DFT results

- Ba3Sb2O6 (space group P-1, #2): r²SCAN average ħω_LO 33 meV
- CuAgBa2Te2F2 (space group P-4m2, #115): r²SCAN average ħω_LO 21 meV
- Ca3B2S6 (space group C2/c, #15): r²SCAN average ħω_LO 34 meV
- TaCsI6 (space group C2/c, #15): r2SCAN+rVV10 and r2SCAN average ħω_LO 16 meV
- SnCa3H2 (space group Cmcm, #63): r²SCAN average ħω_LO 29 meV
- TlNa3O2 (space group Pnma, #62): r²SCAN average ħω_LO 48 meV